1. rhombohedral BaRhCu₂ (#160): SCAN (remark: doubtful: it includes the strain energy of another functional's geometry) ΔE_f -0.13 eV atom⁻¹